{"compound": "CrSiO3", "space_group": "Pmma, no. 51", "system": "parallel magnetic moments", "method": "DFT (LDA)", "remark": "doubtful: it relaxed to a cell whose proportions differ from the given one's by over 8%", "volume [Å³ per atom]": 11.2}
{"compound": "h-yttrium indium oxide", "system": "Sn_In defect, in the growth regime where the defect forms most readily", "method": "r2SCAN with HSE06 band edges", "remark": "further charges may be stable", "E_form (EF at midgap) [eV]": -0.79}
{"compound": "Ni(N2H4)3(NO3)2", "space_group": "P-3c1, no. 165", "method": "r2SCAN+rVV10", "remark": "without LO-TO splitting", "top zone-centre optical mode [cm-1]": 3448}
{"compound": "hexagonal Co (0001) deposited on cubic CdF2 (111), lattice match 2", "method": "r2SCAN+rVV10 with HSE06 band edges", "remark": "this method failed a lab check: a barrier's change between two metals on one substrate", "Schottky barrier Φn [eV]": 0.604, "Schottky barrier Φp [eV]": 4.62}